Simulation summary

Task: estimate the r²SCAN+rVV10 result for MnTi2Te6 [P-3m1].
Answer: E_f -0.68 eV/atom

Task: estimate the r²SCAN-L result for TaNb2WSe8 [Imm2, #44] (remark: doubtful: it includes the strain energy of another functional's geometry).
Answer: E_f -0.82 eV/atom

Q: What does DFT (PBEsol) give for YZnGa [P63/mmc]?
A: The E_f is -0.61 eV/atom.

Task: estimate the r²SCAN+rVV10 result for MgNi2Bi4 [Cmcm, #63].
Answer: E_f -0.12 eV/atom

Q: What does MACE-MPA-0 (machine-learned potential) give for MgTaPtAu [P4mm, #99] (m/n superlattice, m = 3, n = 3)?
A: The E_f is -0.52 eV/atom.

Q: What does DFT (PBEsol) give for Zr8Zn2CdInC4 [Imm2]?
A: The E_f is -0.62 eV/atom.

Task: estimate the r2SCAN meta-GGA result for MnPd8Ge2 [Cm].
Answer: E_f -0.39 eV/atom

Task: estimate the r²SCAN+rVV10 result for SnGe9 [I-4m2].
Answer: E_f 0.03 eV/atom

Q: What does r2SCAN meta-GGA give for CoPt14Zn [Amm2, #38]?
A: The E_f is -0.09 eV/atom.

Task: estimate the DFT (PBEsol) result for ordered Sc0.6In0.2Ga0.2N [Imm2, #44].
Answer: E_f -1.19 eV/atom

Q: What does optB88-vdW give for PbHg2Te3 [P-3m1] (remark: doubtful: it includes the strain energy of another functional's geometry)?
A: The E_f is -0.12 eV/atom.

Task: estimate the r2SCAN meta-GGA result for Pd2AuZn4 [I4/mmm, #139].
Answer: E_f -0.37 eV/atom